Simulation summary

r²SCAN+U gives ZnNiO₂ [R-3m] (at a temperature of 300 K) a grain-interior phonon thermal conductivity parallel to a at 100 nm grain size of 8.2 W/(m K), a lattice thermal conductivity along the b axis within a single 100 nm grain of 8.2 W/(m K) and a lattice thermal conductivity κ_L of an individual 100 nm crystallite along the c axis of 7.4 W/(m K).
r²SCAN+rVV10 predicts that La₄N₂Te₂Se [C2/m] (at a temperature of 600 K) has a grain-interior phonon thermal conductivity parallel to a at 100 nm grain size of 0.99 W/(m K), a lattice thermal conductivity along the b axis within a single 100 nm grain of 2.0 W/(m K) and a lattice thermal conductivity κ_L of an individual 100 nm crystallite along the c axis of 0.80 W/(m K).
r²SCAN predicts that Sr2Zn2As3 [C2/m] (at 300 K) has a grain-interior phonon thermal conductivity parallel to a at 100 nm grain size of 1.4 W/(m K), a lattice thermal conductivity along the b axis within a single 100 nm grain of 2.2 W/(m K) and a lattice thermal conductivity κ_L of an individual 100 nm crystallite along the c axis of 1.5 W/(m K).
r²SCAN predicts that MgTi₂O₅ [Cmcm] (at a temperature of 300 K) has a grain-interior phonon thermal conductivity parallel to a at 100 nm grain size of 4.6 W/(m K), a lattice thermal conductivity along the b axis within a single 100 nm grain of 2.8 W/(m K) and a lattice thermal conductivity κ_L of an individual 100 nm crystallite along the c axis of 3.3 W/(m K).